crystal & space group & system & method & remark & E$_{form}$ [eV atom⁻¹] & experiment \\
\hline
Hf2InC MAX phase & P63/mmc & - & r2SCAN+rVV10, corrected for spin-orbit coupling & - & -0.84 & - \\
rhombohedral Al1 Ge1 S1 & R$\bar{3}$m & - & r2SCAN+D3(BJ) & - & -0.69 & - \\
orthorhombic Al1 In1 S1 Se1 & Pnma & - & HSE06 & doubtful: it includes the strain energy of another functional's geometry & -0.78 & - \\
monoclinic O4 Sb1 Ta1 & Cc & - & r2SCAN & - & -2.42 & - \\
tetragonal Ge1 Ni4 P2 Sr1 & P4/mmm & - & r2SCAN & - & -0.61 & - \\
tetragonal Ag1 Au4 Sc5 & P4/mmm & - & PBEsol & - & -0.72 & - \\
ZrHf3CN3 & Amm2 & - & PET-OMAD-S (machine-learned potential) & - & -1.76 & - \\
cubic Fe1 Ir1 Mn1 V1 & F$\bar{4}$3m & - & r2SCAN & - & -0.28 & - \\
W5NiIr4 & P21/m & - & r2SCAN & - & -0.23 & - \\
orthorhombic Ge2 Mo1 Ti1 & Pbam & spin polarisation off & r2SCAN & - & -0.34 & - \\
tetragonal Fe2 Ir1 Rh1 Ti4 & P4/mmm & (1+1) SL & r2SCAN & doubtful: it includes the strain energy of another functional's geometry & -0.58 & - \\
triclinic Cr2 O24 P6 Ti3 V1 & P1 & - & r2SCAN+U & - & -2.66 & - \\
RaN2 & C2/c & - & r2SCAN & - & -0.55 & - \\
tetragonal magnesium selenide & P4/nmm & - & r2SCAN+rVV10 & - & -1.32 & MgSe (NaCl type (B1), Fm-3m): formation enthalpy -1.41 eV/atom (298 K) \\
rhombohedral In1 S6 Sc3 & R3 & - & r2SCAN & - & -1.83 & - \\
Mo4Ir3Pt & Fmm2 & - & rev-vdW-DF2 & doubtful: it includes the strain energy of another functional's geometry & -0.34 & - \\
tetragonal Ge4 Ir5 Ru1 Ta2 & I4/mmm & - & HSE06 & - & -0.43 & - \\
SrMgO4 & C2 & - & LDA & doubtful: it includes the strain energy of another functional's geometry & -2.14 & - \\
tetragonal Al1 La2 Pt4 Sn3 & P$\bar{4}$m2 & - & r2SCAN & - & -1.02 & - \\
tetragonal Au1 Mn2 & I4/mmm & - & r2SCAN & - & -0.34 & - \\
BaCaZnTe3 & Pnma & - & r2SCAN & - & -1.51 & - \\
tetragonal As1 Ba2 O1 S5 Sc1 & I4mm & - & SCAN & doubtful: it includes the strain energy of another functional's geometry & -1.63 & - \\
Fe8Al2Si & C2/m & - & r2SCAN & - & -0.17 & - \\
tetragonal Fe4 K1 Nb2 P4 & I4/mmm & - & r2SCAN & - & -0.59 & - \\
triclinic Ag1 Bi2 Br8 Rb1 & P$\bar{1}$ & - & r2SCAN+rVV10 & - & -0.91 & - \\
trigonal H2 O6 P2 Zr1 & P$\bar{3}$ & - & LDA & - & -2.41 & - \\
rhombohedral B2 Ga2 N3 Sb1 & R3m & - & rev-vdW-DF2 & - & -0.35 & - \\
C16H12BClN2 & P21 & - & r2SCAN+rVV10 & - & -0.09 & - \\
rhombohedral F6 Ni1 Sc1 & R$\bar{3}$ & - & PBEsol & doubtful & -2.71 & - \\
BiPdSe & P213 & - & r2SCAN & - & -0.41 & - \\
monoclinic Co2 Mo1 Nb4 Se12 & C2/m & - & r2SCAN+rVV10 & - & -0.74 & - \\
monoclinic Dy3 O3 Sb1 & C2/m & - & r2SCAN0 & - & -3.21 & - \\